Simulation summary

Calculations on SnS [P2_13] with r²SCAN+rVV10 yield a unit cell volume of 212.5 Å³, a number of atoms in the cell of 8 and a volume per atom of 26.56 Å³. Calculations on Hf11VO24 [Pmm2] with DFT (PBE) yield a unit cell volume (36 atoms) of 407.3 Å³. Calculations on MgGaAlTe4 [I-4] with r2SCAN meta-GGA yield a unit cell volume of 458.6 Å³, a number of atoms in the cell of 14 and a volume per atom of 32.76 Å³. With r2SCAN meta-GGA, we obtain for Na2Te2O7 [Imma] a unit cell volume (Z = 4) of 547.4 Å³. With rev-vdW-DF2, we obtain for LaCuGeI [R-3m] a unit cell volume (hexagonal axes) of 662.6 Å³, a number of formula units Z of 6 and a volume per atom of 27.61 Å³. Calculations on B2 TiPt [Pm-3m] with HSE06 hybrid DFT yield a unit cell volume of 31.46 Å³, a number of atoms in the cell of 2 and a volume per atom of 15.73 Å³. With EAM (force field), we obtain for Ti2CoCu [P4/mmm] a unit cell volume of 57.78 Å³, a number of formula units Z of 1 and a volume per atom of 14.45 Å³. With r²SCAN+rVV10, we obtain for SrAl [I4/mmm] a unit cell volume of 482.7 Å³ and a number of atoms in the cell of 16. With DFT (PBEsol), we obtain for ScW2Al4 [I4/mmm] a unit cell volume of 228.6 Å³ and a number of atoms in the cell of 14. Calculations on CdZn4SeTe4 [R3m] with r2SCAN meta-GGA yield a unit cell volume (hexagonal axes) of 858.8 Å³ and a number of formula units Z of 3. Calculations on PtCu5 [C2/m] with EAM (force field) yield a unit cell volume (Z = 2) of 140.0 Å³ and a volume per atom of 11.67 Å³. Calculations on Mg2AlF7 [P-1] with r2SCAN meta-GGA yield a unit cell volume (20 atoms) of 211.8 Å³.